- tetragonal Y$_{2}$MgInC (P4/mmm, #123): DFT (r2SCAN) cell volume 108.5 Å³, number of atoms in the cell 5
- rhombohedral BiNi$_{4}$O$_{8}$ (R$\bar{3}$m, #166): DFT (r2SCAN) cell volume (hexagonal axes) 475.4 Å³, number of formula units Z 3, volume per atom 12.19 Å³
- hexagonal Ca$_{2}$NiIrI (P$\bar{6}$m2, #187): DFT (r2SCAN) cell volume (Z = 1) 124.8 Å³, volume per atom 24.96 Å³
- monoclinic osmium digermanide (C2/m, #12): SCAN cell volume 184.8 Å³, number of atoms in the cell 12
- orthorhombic HfTiNi$_{2}$Si$_{2}$ (Pmn2$_{1}$, #31): DFT (PBEsol) cell volume 162.5 Å³, number of atoms in the cell 12
- SrMoO3 (Pm-3m): DFT-LDA cell volume 60.10 Å³, number of atoms in the cell 5
- monoclinic NiCu$_{3}$ (C2/m, #12): EAM (force field) cell volume 92.77 Å³, number of atoms in the cell 8
- CoAgCu2 (Cmmm): MACE-MPA-0 (machine-learned potential) cell volume (Z = 2) 107.0 Å³, volume per atom 13.38 Å³
- triclinic Zr$_{3}$Ge$_{3}$Si$_{6}$N$_{16}$ (P1, #1): DFT (PBEsol) cell volume (28 atoms) 346.5 Å³, volume per atom 12.38 Å³
- tetragonal MoRe$_{2}$O$_{9}$ (P4/mmm, #123): DFT (PBEsol) cell volume (Z = 1) 161.2 Å³
- PbPdSi(P2O7)2 (P21/m): r2SCAN+rVV10 cell volume (Z = 2) 490.6 Å³, volume per atom 11.68 Å³
- rhombohedral SnPbC$_{2}$Si$_{12}$ (R3m, #160): SevenNet-l3i5 (machine-learned potential) cell volume (hexagonal axes) 934.5 Å³, number of formula units Z 3
- tetragonal Co$_{2}$Pt$_{3}$Si$_{10}$ (I4/mmm, #139): PET-MAD-S 1.6 (machine-learned potential) cell volume (30 atoms) 435.2 Å³
- tetragonal SnZnO$_{2}$ (P$\bar{4}$m2, #115): DFT-LDA cell volume 58.67 Å³, number of atoms in the cell 4
- monoclinic Ru$_{3}$Co$_{2}$Al$_{5}$ (P2/m, #10): DFT (r2SCAN) cell volume 125.5 Å³, number of formula units Z 1
- BAlN2 (R3m): DFT (PBEsol) cell volume (hexagonal axes, 24 atoms) 195.8 Å³